Computed values

Calculations on KAsTeO6 (P312) with r2SCAN+rVV10, quasi-harmonic to first order yield a r2SCAN-calculated average linear thermal expansivity at T = 300 K of 11.0 ppm/°C, a Grüneisen γ (300 K, r²SCAN) of 0.80, a constant-volume thermal pressure coefficient at 300 K from the r2SCAN functional of 1.64 MPa/K, an αa (300 K, r2SCAN) of 4.2 ppm/°C, an αb (300 K, r2SCAN) of 4.2 ppm/°C and a thermal expansion coefficient along the c axis at 300 K calculated with r2SCAN of 24.5 ppm/°C.
Calculations on Hf7Cu10 (Cmce) with r2SCAN, quasi-harmonic to first order yield a r2SCAN-calculated average linear thermal expansivity at T = 300 K of 9.8 ppm/°C, an average linear thermal expansion coefficient from 300 to 1000 K calculated with r2SCAN of 10.1 ppm/°C, a Grüneisen γ (300 K, r²SCAN) of 1.65 and a constant-volume thermal pressure coefficient at 300 K from the r2SCAN functional of 4.24 MPa/K.
With r2SCAN+rVV10, quasi-harmonic to first order, we obtain for ilmenite-type CuVO3 (R-3) a r2SCAN-calculated average linear thermal expansivity at T = 300 K of 12.5 ppm/°C, an average linear thermal expansion coefficient from 300 to 1000 K calculated with r2SCAN of 13.9 ppm/°C, a Grüneisen γ (300 K, r²SCAN) of 1.91 and a constant-volume thermal pressure coefficient at 300 K from the r2SCAN functional of 6.20 MPa/K.